Computed values

With r²SCAN+U and HSE06, we obtain for Fe4YLa3O12 (Pm) an ωLO,max of 663 cm^-1.

With r²SCAN and r²SCAN+rVV10, we obtain for 2H-WS2 (P63/mmc) an ωLO,max of 439 cm^-1.

Calculations on PdSi3P2 (P1) with r2SCAN yield an ωLO,max of 505 cm^-1.

With r²SCAN+U+rVV10 and HSE06, we obtain for vanadium dibromide (VBr2) (P-3m1) an ωLO,max of 268 cm^-1.

With r2SCAN, we obtain for copper selenophosphate (Cu3PSe4) (Pmn2_1) an ωLO,max of 379 cm^-1.

Calculations on NiBa4SbO8 (Cmmm) with r²SCAN+U and HSE06 yield an ωLO,max of 640 cm^-1.

With r2SCAN, we obtain for Zn2SiO5 (Imm2) an ωLO,max of 1113 cm^-1.

Calculations on kesterite AZTS with r2SCAN yield an ωLO,max of 362 cm^-1.

Calculations on Zn3BeTe4 (P-43m) with r²SCAN and r²SCAN+rVV10 yield an ωLO,max of 431 cm^-1.

With PBEsol+U, we obtain for Yb2O2S (P-3m1) an ωLO,max of 533 cm^-1.

Calculations on AuLaO (P4/nmm) with r2SCAN yield an ωLO,max of 532 cm^-1.

With r2SCAN, we obtain for Al2Ge2O7 (P2_1/c) an ωLO,max of 1105 cm^-1.